formula  symmetry  case  method  remark  cell volume per atom [A^3/atom]
BaPdGe3 (barium palladium germanide)  I4mm  -  DFT-LDA  -  20.7
MoWFe6 intermetallic  Amm2  1 + 1 superlattice  r²SCAN  doubtful  12.6
Sc3MgCo2  P4/mmm  -  r²SCAN  -  18.4
Hf8MoPt2 intermetallic  C2/m  -  r²SCAN  -  20.6
La5Y2In intermetallic  Fmm2  -  r²SCAN  -  33.7
BaNb2F6 (barium niobium fluoride)  P-31m  -  DFT-LDA  -  14.2
Te2Se  P3m1  -  r2SCAN+D4  -  30.5
Cs4TlZr7Ti4Nb7O42  P1  -  r2SCANh  -  17.1